Calculated properties

DFT-r2SCAN predicts that orthorhombic ordered Ba0.5Sr0.5Al (Amm2, orthorhombic) has a ⟨ε2^inter⟩ (800–2500 nm) of 18.

DFT-HSE06 gives tetragonal TbAgCr2O8 (I-4m2, tetragonal) (remark: 4f levels left out) a theoretical bandgap energy of 2.38 eV.

DFT-r2SCAN predicts that hexagonal SrYbSi4N7 (P63mc, hexagonal) has a formation energy per atom of -1.41 eV atom⁻¹.

DFT-r2SCAN predicts that cubic LiPtAl2 (Fm-3m, cubic) has a Pt d-projected density of states at the Fermi level of 0.127 per eV per Pt atom.

DFT-r2SCAN gives monoclinic Nb2Ga3Al4 (C2/m, monoclinic) an electric field gradient (EFG) Vzz at niobium nuclei of -5.62 ×10²¹ V/m², an asymmetry parameter of the electric field gradient at Nb of 0.45, a Nb quadrupolar coupling magnitude of 43.5 MHz and a highest ν_NQR(Nb) of 7.12 MHz.

r2SCAN+rVV10 with HSE06 band edges predicts that F-43m aluminum phosphide (100)/F-43m cadmium sulfide (110) has a VBO (AlP − CdS) of 0.53 eV and a CBO (AlP − CdS) of 0.69 eV.

optB86b-vdW gives melilite-type Sr2CdGe2OS6 a formation energy per atom of -1.30 eV atom⁻¹.

DFT-r2SCAN predicts that hexagonal Sc2TiZn6 (P6/mmm, hexagonal) has a ρλ along the worst axis of 18.1 ×10⁻¹⁶ Ω m² and a current spin polarisation P of -24 %.